First-principles data

[r²SCAN with HSE06 band edges] ordered BeTe0.6Se0.4 (space group I-4m2), Se-on-Te antisite (Se_Te), site 4f at 0 0.5 0.64, in the growth that favours it most: formation energy with Fermi level at valence band top (charge 0) = 0.05 eV
[r²SCAN+rVV10] Ba2Mg3Bi4 (space group Cmce): plasma frequency = 2.87 eV, rms Fermi velocity = 6.30 ×10⁵ m/s, resistivity times mean free path = 46.5 ×10⁻¹⁶ Ω m², lowest plasma frequency = 0.87 eV, highest plasma frequency = 4.70 eV, resistivity times mean free path along best axis = 19.4 ×10⁻¹⁶ Ω m²
[r²SCAN+rVV10] CaNb2O4 (100)/GaAs (110) interface: shortest distance across = 2.59 Å
[DFT (r2SCAN)] ordered SrMg0.5Zn1.5Si2 (space group P-4m2): electrons per atom (filled shells, Zn 3d) = 9.9, band centre from the Fermi level (filled shells, Zn 3d) = -7.75 eV, electrons per atom (filled shells, Si 3p) = 3.8, band centre from the Fermi level (filled shells, Si 3p) = -2.71 eV